Ni$_{12}$Al$_{3}$Ge (#123)
functional: r2SCAN meta-GGA
ρλ product along the least favorable axis: 20.1 ×10⁻¹⁶ Ω m²
current spin polarisation P: 14 %

ErBi2O4Cl (P4/mmm), Cr on Er's site
functional: HSE06 hybrid DFT
remark: further charges may be stable; 4f levels left out
transition level (+2/0) above E$_{v}$: 0.77 eV
transition level (+2/0) below E$_{c}$: 1.68 eV